Computed values

Within DFT (PBEsol), hexagonal Sc2Si (#194) (remark: without LO-TO splitting) is found to have a maximum zone-center phonon frequency (no LO-TO splitting) of 329 1/cm.
zinc blende GaAs (#216) ([001] axis strained by +3%, remaining dimensions unchanged) was studied in PET-OMAD-S+D3(BJ) (machine-learned potential), where its strain energy per atom equals 6.246 meV per atom and its uniaxial normal stress (compression negative) equals 3.006 GPa.
monoclinic KAuI3 (#14) (ISPIN = 1) was studied in r2SCAN+rVV10, where its B0 equals 14 GPa.
Within DFT (PBEsol), tetragonal NpPt15Al4 (#123) (remark: the magnetic order is undecided) is found to have a maximum atomic magnetic moment μ_max of 2.65 μ_B, a magnetic polarization J of 0.00 T, an abs((N_↑ − N_↓)/(N_↑ + N_↓)) at EF of 0.0 % and a ferromagnetic stabilization energy relative to the lowest competing magnetic order of -1 meV per magnetic atom.